DFT results

With DFT-r2SCAN, we obtain for cubic Ag1 Cl8 Na6 (Fm-3m) a plasma frequency of 0.67 eV, an rms Fermi velocity ⟨v_F²⟩^(1/2) of 0.92 ×10⁵ m/s, a product of resistivity and mean free path of 108 ×10⁻¹⁶ Ω m² and a spin polarisation of the current of -100 %.

Calculations on valence-band holes in rhombohedral In1 Pb8 Rb5 (R-3m) with HSE06+SOC yield a Seebeck coefficient S at T = 300 K and doping concentration 1e+18 cm⁻³ of 581 μV/K, a Seebeck coefficient S at T = 300 K and doping concentration 1e+19 cm⁻³ of 384 μV/K, a Seebeck coefficient S at T = 300 K and doping concentration 1e+20 cm⁻³ of 197 μV/K and a Seebeck coefficient S at T = 300 K and doping concentration 1e+21 cm⁻³ of 35 μV/K.

With r²SCAN+rVV10, we obtain for Pt5Se4 (001) (P21/c) on CuAu3 (110) (Pm-3m) an ideal work of separation (W_sep) of 1.55 J/m^2, a closest atomic contact across the interface of 2.41 Å and a contact potential difference V_CPD of 0.615 eV.

Calculations on BaPbTe2 (P4/mmm) with DFT (LDA) yield a modulus of rigidity (Hill average) of 19.48 GPa, a VRH-averaged elastic modulus E of 50.34 GPa, an elastic stiffness c11 of 69.43 GPa, an elastic stiffness c12 of 44.17 GPa and an elastic stiffness c13 of 8.84 GPa.

With r²SCAN+rVV10 shifted to the HSE06 gap, we obtain for C8H9ClN4O (P-1) a long-wavelength refractive index of 1.81, a high-frequency dielectric constant ε_∞ of 3.27, a refractive index at a wavelength of 589 nm of 1.86, a double refraction at long wavelengths of 0.509, a 589 nm birefringence of 0.583 and an Abbe number V_d of 21.

Calculations on monoclinic Ca1 Ge2 Zn3 (C2/m) with DFT-r2SCAN yield a plasma frequency of 3.03 eV, an rms Fermi velocity ⟨v_F²⟩^(1/2) of 5.79 ×10⁵ m/s, a product of resistivity and mean free path of 34.0 ×10⁻¹⁶ Ω m², a smallest principal plasma frequency of 1.78 eV, a largest intraband plasma frequency of 3.89 eV and a resistivity–mean free path product along the best axis of 22.4 ×10⁻¹⁶ Ω m².

With r²SCAN+U+rVV10, we obtain for orthorhombic Cl3 Cr1 F1 Rb2 (Immm) a magnetization M of 0.00 μB/atom.

With DFT-r2SCAN, we obtain for hexagonal As1 C4 Hf1 Ta2 V2 (P63/mmc) a mass per unit volume of 10.89 g cm⁻³, an energy above the convex hull of competing phases of -11 meV atom⁻¹, an E_coh of 7.26 eV/atom and a Fermi-level density of states of 0.24 per eV per atom.